At the DFT-r2SCAN level, hexagonal ScTe (space group P63/mmc, No. 194) shows a density of states at the Fermi energy including spin-orbit interaction of 0.58 per eV per atom.
At the r2SCAN+U+rVV10 level, CdCl2-type NiI2 (space group R-3m, No. 166) (absolute temperature 600 K) shows a cubic force at classical thermal amplitudes (% of harmonic) of 29, a percent of heat-carrying phonon scattering due to four-phonon processes of 20 and a percentage of lattice thermal conductivity from wave-like tunnelling of 3.
At the r2SCAN+U level, Rb2NaVF6 (space group R-3m) (remark: without LO-TO splitting) shows a highest Γ-point phonon frequency of 531 cm⁻¹.
According to DFT-PBEsol, a two-dimensional (2D) nanosheet of CdSnSeTe (remark: doubtful) has an EA of 4.54 eV.
According to r2SCAN+SOC, electrons in Nd2Ti2O5S2 (space group I4/mmm) (remark: The undoped crystal's own electrons and holes change the coefficient by 10 μV/K or more up to 10¹⁸ per cm³ at 900 K, and the second set's often at heavier doping and lower temperature too. Those values hang on the gap, and on giving electrons and holes the same relaxation time. r2SCAN usually makes a gap too narrow. In the DFT code and without spin-orbit coupling, HSE06 gives these bands a gap of 2.02 eV) has a thermoelectric power (TEP) at 600 K with doping of 1e+18 per cubic centimetre of -634 uV/K, a thermoelectric power (TEP) at 600 K with doping of 1e+19 per cubic centimetre of -436 uV/K, a thermoelectric power (TEP) at 600 K with doping of 1e+20 per cubic centimetre of -238 uV/K and a thermoelectric power (TEP) at 600 K with doping of 1e+21 per cubic centimetre of -61 uV/K.
At the DFT-HSE06 level, the (10-11) surface of AlGeTe3 (space group P-31m) (ending in Te over Al, from the bulk band edges) shows a VBM depth below vacuum of 5.76 eV.
At the r2SCAN+rVV10 level, a MoTeS/MoSeTe van der Waals heterostructure (remark: unreliable, as it has next to no gap) shows an interface binding energy of 18.2 meV/Å², an interlayer distance of 3.59 Å and an interface dipole (ID) of 0.237 eV.
According to DFT-r2SCAN, cubic FeCo (space group Fd-3m, No. 227) has a shear modulus G of 110 GPa and an E of 279 GPa.
At the HISS level, orthorhombic CaAg3Ga2 (space group Cmmm, No. 65) (biaxially strained by -2% in the (001) plane) (remark: doubtful) shows a strain energy of 7.019 meV per atom.
According to DFT-r2SCAN, type-B NiSi2(111)/Si(111) interface with Sn substituted for Si (1.95 x 10^14 cm^-2) (remark: an idealized interface; this method failed its lab check) has a relative energy (Si site in bulk-like NiSi2 vs. main interface site) of 0.83 eV.
According to DFT-r2SCAN, Li2MgIn (space group Fm-3m) has a ħω_ph at 50% of cumulative ρ(77 K) of 9.5 meV.
At the DFT-r2SCAN level, orthorhombic SrAgZn (space group Imm2, No. 44) shows an interband contribution to ε2 at 0.5 eV of 69, an interband contribution to ε2 at 0.75 eV of 42, an interband contribution to ε2 at 1 eV of 25, an interband contribution to ε2 at 1.25 eV of 22, an interband contribution to ε2 at 1.5 eV of 21 and an interband contribution to ε2 at 2 eV of 17.
According to DFT-HSE06, the trigonal SrSbAsO6(11-20) surface (space group P312, No. 149) (10.2 Å slab) has a surface energy of 1.01 J/m2.
At the optB88-vdW level, FePt2Zn (space group P4/mmm) shows a D(E) averaged from about 0.2 eV below to about 0.2 eV above EF of 0.500 states/eV per atom, a Fermi-surface average of vF of 5.419 10⁵ m/s, a spin polarisation of the electronic states near the Fermi level of -41.19 % and a maximum local spin moment of 2.968 μB.
At the PBEsol+DMFT level, tetragonal TiTaCoAl5 (space group P4/mmm, No. 123) (remark: not the ground state) shows a calculated energy band gap of 0.00 eV.
At the DFT-r2SCAN level, the (101) surface of ScWSi (space group Pnma) shows an E_vac − EF of 3.67 eV.